Simulation summary

Q: What does HSE06 give for body-centered cubic Sn (remark: doubtful: it includes the strain energy of another functional's geometry)?
A: The energy relative to the diamond structure is 169.1 meV/atom.